Simulation summary

NaBeF3 (space group R3) was studied in r2SCAN+rVV10, where its lowest optical phonon frequency at Γ equals -49 1/cm and its highest phonon frequency at Γ with the non-analytical term correction equals 1100 1/cm.
Within DFT (PBE), Mn2Co3Ge (space group P63/mmc) is found to have a volume per atom of 12.2 Å³/atom.
OsGa₂Sn (space group P4₂/mnm) was studied in DFT (PBEsol), where its minimum directional plasma frequency equals 0.79 eV, its maximum directional plasma frequency ωp,max equals 1.29 eV, its rms Fermi velocity equals 1.91 10⁵ m/s, its ρλ product equals 105.9 10⁻¹⁶ Ω m², its product of bulk resistivity and mean free path along the most favourable axis equals 66.1 10⁻¹⁶ Ω m² and its product of bulk resistivity and mean free path along the least favourable axis equals 151.6 10⁻¹⁶ Ω m².
Within r2SCAN meta-GGA, Ba₄O₃F₂ (space group C2/m) is found to have a D_calc of 5.00 g/cc, a formation energy with respect to competing phases of 60 meV per atom and a cohesion energy of 5.22 eV per atom.
Within r2SCAN meta-GGA, Al (space group Fm-3m) is found to have a total magnetic moment per atom of 0.00 μB/atom.
Rb₅AgSe₃ (space group P6₃/mmc) was studied in r2SCAN meta-GGA, where its total magnetic moment per atom equals 0.00 μB/atom.
As measured, AlN (P63mc) has a C33 of 389 GPa, a C44 of 118 GPa, a Poisson's ratio of 0.24 (ceramic, substrate material), a longitudinal speed of sound of 10.79 km/s (ceramic, average over several tests, plate impact tests), a transverse speed of sound of 6333 m/s (wurtzite) and a Debye temperature of 1150 K (298 K). wurtzite AlN (space group P63mc) was studied in DFT (PBEsol), where its elastic modulus C33 equals 355.6 GPa, its elastic modulus C44 equals 111.7 GPa, its Poisson's ratio (Voigt–Reuss–Hill average) equals 0.253, its isotropic aggregate VP equals 10.55 km/s, its polycrystalline transverse sound velocity equals 6.068 km/s and its θD from the mean sound velocity equals 917.4 K.
Ta₅Ge₃ (space group I4/mcm) was studied in r2SCAN meta-GGA, where its bulk modulus K equals 211 GPa.
Within r2SCAN meta-GGA, WNbAlC (space group P-6m2) is found to have a lowest zone-center optical phonon frequency (negative if imaginary) of 67.91 1/cm, a phonon-limited basal-plane resistivity at 300 K of 17.26 μΩ·cm, a phonon-induced electrical resistivity in the c direction at 300 K of 54.13 μΩ·cm, a dimensionless electron–phonon coupling λel-ph of 0.411 and an electron mean free path (EMFP) at 300 K of 7.071 nm.
A sheet of InGaTe₂ (two monolayers stacked with a 180° twist, tellurium above tellurium) was studied in r2SCAN+D4, where its bilayer binding energy equals 0.116 J m-2.
SnIBr (space group Pnma) was studied in optB86b-vdW, where its total magnetic moment per atom equals 0.00 μB/atom.
SnSi₇ (space group P4̄3m) ((001) plane strained biaxially by +1%) was studied in MS2, where its total energy per atom referenced to zero strain equals 2.165 meV per atom and its mean in-plane stress (negative in compression) equals 1.608 GPa.